First-principles data

With r²SCAN, we obtain for InF3 in R-3c (-3% biaxial strain in the (0001) plane) (remark: doubtful: the pseudopotential, basis or grid may have caused an error) an E_strained − E_unstrained of 3.571 meV per atom and a mean in-plane normal stress in the tension-positive convention of -0.881 GPa. Calculations on RbTlCuAuI4 in C2, monoclinic (-1% [100] uniaxial strain) with PBEsol yield an E_strained − E_unstrained of 0.250 meV per atom and a σ_uniaxial (tensile > 0) of -0.221 GPa. With r2SCAN+D4, we obtain for ZnO2 in Pa-3 (+1% biaxial strain in the (110) plane, other dimensions held) an E_strained − E_unstrained of 2.238 meV per atom and a mean in-plane normal stress in the tension-positive convention of 3.664 GPa. Calculations on Ba6Re2N6O in R-3, rhombohedral (+1.6% (0001) biaxial strain) with PET-OMat-S (machine-learned potential) yield an E_strained − E_unstrained of 4.065 meV per atom and a mean in-plane normal stress in the tension-positive convention of 1.671 GPa. Calculations on Zr5Si4 in R-3m, rhombohedral (+0.75% (0001) biaxial strain) with r²SCAN (remark: doubtful) yield an E_strained − E_unstrained of 0.696 meV per atom. Calculations on Li2O in P42/mnm (+1.5% uniaxial strain along [100], other dimensions held) with PBEsol+D3(BJ) yield an E_strained − E_unstrained of 0.318 meV per atom and a σ_uniaxial (tensile > 0) of 1.236 GPa. Calculations on rhombohedral graphite (carbon) (-0.75% [11-20] uniaxial strain) with LDA yield an E_strained − E_unstrained of 2.114 meV per atom and a σ_uniaxial (tensile > 0) of -8.319 GPa. With rVV10, we obtain for ZrSPo in Pnma (+3% uniaxial strain along [100]) an E_strained − E_unstrained of 5.511 meV per atom and a σ_uniaxial (tensile > 0) of 2.019 GPa. With PET-OMat-S (machine-learned potential), we obtain for monoclinic Cu2GeS3 in Cc (+1.5% biaxial strain in the (001) plane) an E_strained − E_unstrained of 3.813 meV per atom and a mean in-plane normal stress in the tension-positive convention of 2.122 GPa. Calculations on Tl2Ga2Se3Te in R3m, rhombohedral (+0.8% (0001) biaxial strain) with r2SCAN+D3(BJ)-ATM yield an E_strained − E_unstrained of 0.945 meV per atom and a mean in-plane normal stress in the tension-positive convention of 0.631 GPa. With MACE-MPA-0 (machine-learned potential), we obtain for WCo5 in Cmmm, orthorhombic (+2.4% (001) biaxial strain) an E_strained − E_unstrained of 12.46 meV per atom and a mean in-plane normal stress in the tension-positive convention of 6.759 GPa. With PBEsol, we obtain for δ-AuSn in P63/mmc, hexagonal (-2.4% (0001) biaxial strain) (remark: doubtful) an E_strained − E_unstrained of 13.54 meV per atom.